hexagonal ordered W0.25Mo0.75Se2 (space group P-6m2), temperature: 300 K by r2SCAN+rVV10 => lattice thermal conductivity (k_L) 34 W/m-K, lattice thermal conductivity κ_pure of isotopically pure material 38 W/m-K, lattice thermal conductivity at a crystallite size of 100 nm 15 W/m-K, lattice heat diffusivity 19 mm²/s, volumetric heat capacity at constant volume 1.84 MJ/(m³ K), heat-capacity-weighted relative anharmonic linewidth (% of phonon frequency) 0.27
trigonal FeAlTeO6 (space group P-31c), temperature: 600 K by r2SCAN+U => lattice thermal conductivity (k_L) 5.6 W/m-K, lattice thermal conductivity κ_pure of isotopically pure material 5.7 W/m-K, lattice thermal conductivity at a crystallite size of 100 nm 4.5 W/m-K, lattice heat diffusivity 1.5 mm²/s, volumetric heat capacity at constant volume 3.65 MJ/(m³ K), heat-capacity-weighted relative anharmonic linewidth (% of phonon frequency) 2.2
orthorhombic Na2AgSb (space group Cmcm), temperature: 300 K by r2SCAN+rVV10 => lattice thermal conductivity (k_L) 1.4 W/m-K, lattice thermal conductivity κ_pure of isotopically pure material 1.4 W/m-K, lattice thermal conductivity at a crystallite size of 100 nm 1.1 W/m-K, lattice heat diffusivity 0.89 mm²/s, volumetric heat capacity at constant volume 1.57 MJ/(m³ K), heat-capacity-weighted relative anharmonic linewidth (% of phonon frequency) 3.8
orthorhombic LiB13C2 (space group Imma), temperature: 600 K by DFT-r2SCAN => κ_L along a 11 W/m-K, lattice thermal conductivity along the b axis 7.8 W/m-K, phonon thermal conductivity parallel to c 11 W/m-K
monoclinic KNdW2O8 (potassium neodymium double tungstate) (space group C2/m), temperature: 600 K by DFT-r2SCAN => lattice thermal conductivity (k_L) 1.6 W/m-K, lattice thermal conductivity κ_pure of isotopically pure material 1.6 W/m-K, lattice thermal conductivity at a crystallite size of 100 nm 1.4 W/m-K, lattice heat diffusivity 0.58 mm²/s, volumetric heat capacity at constant volume 2.72 MJ/(m³ K), heat-capacity-weighted relative anharmonic linewidth (% of phonon frequency) 5.0
monoclinic LiEuP4O12 (lithium europium tetraphosphate) (space group C2/c), temperature: 300 K by DFT-r2SCAN => lattice thermal conductivity (k_L) 2.7 W/m-K, lattice thermal conductivity κ_pure of isotopically pure material 2.7 W/m-K, lattice thermal conductivity at a crystallite size of 100 nm 2.0 W/m-K, lattice heat diffusivity 1.3 mm²/s, volumetric heat capacity at constant volume 2.08 MJ/(m³ K), heat-capacity-weighted relative anharmonic linewidth (% of phonon frequency) 1.8
Sr6Co5O15 (space group C2), at 600 K by r2SCAN+U => κ_L along a 2.5 W/m-K, lattice thermal conductivity along the b axis 1.1 W/m-K, phonon thermal conductivity parallel to c 1.9 W/m-K
monoclinic Ca2Pt3O8 (space group C2/m), temperature: 300 K by DFT-r2SCAN => κ_L along a 11 W/m-K, lattice thermal conductivity along the b axis 22 W/m-K, phonon thermal conductivity parallel to c 23 W/m-K
Sr2SnO4 (space group P42/ncm), at 300 K by DFT-r2SCAN => κ_L along a 2.8 W/m-K, lattice thermal conductivity along the b axis 2.8 W/m-K, phonon thermal conductivity parallel to c 1.6 W/m-K
trigonal Ba3NiTa2O9 (barium nickel tantalate) (space group P-3m1), temperature: 600 K by r2SCAN+U => lattice thermal conductivity (k_L) 3.2 W/m-K, lattice thermal conductivity κ_pure of isotopically pure material 3.2 W/m-K, lattice thermal conductivity at a crystallite size of 100 nm 2.7 W/m-K, lattice heat diffusivity 1.1 mm²/s, volumetric heat capacity at constant volume 2.87 MJ/(m³ K), heat-capacity-weighted relative anharmonic linewidth (% of phonon frequency) 3.7
orthorhombic CsFe2S3 (space group Cmcm), temperature: 600 K by r2SCAN+rVV10 => κ_L along a 0.55 W/m-K, lattice thermal conductivity along the b axis 0.38 W/m-K, phonon thermal conductivity parallel to c 2.2 W/m-K
monoclinic YSiF7 (space group P21), temperature: 300 K by DFT-r2SCAN => lattice thermal conductivity (k_L) 2.4 W/m-K, lattice thermal conductivity κ_pure of isotopically pure material 2.4 W/m-K, lattice thermal conductivity at a crystallite size of 100 nm 2.1 W/m-K, lattice heat diffusivity 0.93 mm²/s, volumetric heat capacity at constant volume 2.57 MJ/(m³ K), heat-capacity-weighted relative anharmonic linewidth (% of phonon frequency) 3.0